Simulation summary

Q: What does HSE06+SOC give for Al3AgAs2Te2 (P-4m2)?
A: The Sa (undoped, 900 K) is -192 μV K⁻¹ and the thermopower S (undoped, c direction, 900 K) is -206 μV K⁻¹.

Task: estimate the DFT-HSE06 result for InSb2S4I (C2/m).
Answer: calculated band-gap energy 1.4 eV

Task: estimate the DFT-PBEsol result for the La-Al-Cd compound La2AlCd (P4/mmm) (cell parameters taken from La2InCd).
Answer: lowest zone-center optical phonon frequency (negative if imaginary) 72.13 1/cm

Task: estimate the r2SCAN with HSE06 band edges result for a Se-site vacancy (VSe) in copper titanium selenide (Cu2TiSe3) (C2/m) (on the 4i (0.42, 0, 0.64) site).
Answer: transition level ε(+2/+1) measured from the VBM 0.40 eV, transition level ε(+2/+1) measured down from the CBM 0.44 eV, transition level ε(+1/0) measured from the VBM 0.65 eV, donor ionization energy (+1/0) 0.19 eV, acceptor ionization energy (0/-1) 0.76 eV and transition level ε(0/-1) measured down from the CBM 0.08 eV

Task: estimate the r2SCAN with HSE06 band edges result for a S-on-B antisite (SB) in GaCu2BS4 (I-4).
Answer: transition level ε(-2/-3) measured from the VBM 2.13 eV and transition level ε(-2/-3) measured down from the CBM 0.95 eV

Q: What does r2SCAN+SOC give for Ag3Br2Cl2 (P-1)?
A: The DOS near EF (about ±0.2 eV) is 0.302 states/eV per atom.

Task: estimate the DFT-r2SCAN result for iron nickel boride (Fe3Ni20B6) (Fm-3m).
Answer: magnetization M 0.5 μB per atom

Q: What does HISS give for the (010) surface of HfSb2 (hafnium diantimonide) (Pnnm) (11.2 Å thick film) (remark: doubtful: it includes the strain energy of another functional's geometry)?
A: The specific surface energy is 1.0 J m-2.

Q: What does DFT-HSE06 give for the La-Cu-Hg-Au compound LaCuHgAu (C2/m) (2/2 superlattice)?
A: The DOS near EF (about ±0.4 eV) is 0.495 states/eV per atom.

Task: estimate the DFT-r2SCAN result for the Eu-Cd compound EuCd2 (Imma).
Answer: maximum local spin magnetic moment μ_spin within a sphere 6.92 μ_B

Task: estimate the PET-OMat-S (machine-learned potential) result for the V-Fe compound V7Fe6 (R-3m) (remark: without LO-TO splitting).
Answer: highest optical phonon frequency at Γ 381 1/cm

Q: What does PET-OMat-S (machine-learned potential) give for vanadium iridium silicide (V5IrSi2) (P-4m2)?
A: The bulk elastic modulus is 208 GPa.

Task: estimate the DFT-r2SCAN result for AgCd2GaS4 (Pmn21) (remark: signs depend on the cell's orientation).
Answer: r33 (ionic) 1.59 pm/V, r23 (ionic) -0.88 pm/V, r13 (ionic) -0.87 pm/V, r42 (ionic) -0.74 pm/V and r51 (ionic) -0.73 pm/V

Q: What does HSE06+D3 give for hafnium ruthenium iodide (HfRuI6) (P-31m) (under biaxial strain of +1.5% in the (0001) plane)?
A: The lowest zone-center optical phonon frequency (negative if imaginary) is -32.75 1/cm.

Q: What does DFT-r2SCAN give for lanthanum cobalt germanide (LaCoGe) (P4/nmm) (spin-paired calculation)?
A: The ρ is 7.25 g cm⁻³, the cohesive energy (E_coh) is 4.72 eV/atom and the N(EF) is 0.732 per eV per atom.

Task: estimate the DFT-r2SCAN result for Zn2GeSiP4 (I-4) (remark: without LO-TO splitting).
Answer: highest optical phonon frequency at Γ 472 1/cm